r²SCAN predicts that the 189Os Mössbauer resonance in La5MnOs3O16 in P-1, No. 2 has a mean IS (rel. to Ir-189 source) of -0.25 mm/s.